First-principles data

r2SCAN+rVV10 gives C₁₈H₂₄CdN₁₀O₆ (P1̄) an elastic modulus c44 of 6.8 GPa, an elastic modulus c55 of 6.8 GPa, an elastic modulus c66 of 9.0 GPa, an elastic modulus c14 of 1.5 GPa, an elastic modulus c15 of 0.1 GPa and an elastic modulus c16 of 2.6 GPa.

PBE0 gives the Bi_Sb defect (next to 4 Ga) in Al1 As1 Ga1 Sb1 (P3m1) (1 of 9 replaced) a theoretical E_gap (HOMO-LUMO) of 0.957 eV.

r2SCAN gives C3 Ge3 Nb2 V4 (C2/c) a niobium 4d occupation number per atom of 4.2, a DOS-weighted average of E − EF over occupied Nb 4d states of -3.60 eV, a vanadium 3d occupation number per atom of 3.9, a DOS-weighted average of E − EF over occupied V 3d states of -2.71 eV, a germanium 4s occupation number per atom of 1.4 and a DOS-weighted average of E − EF over occupied Ge 4s states of -9.14 eV.

PBEsol predicts that Mg4SeTe3 (Amm2) has a Debye characteristic temperature from elastic data of 194.7 K.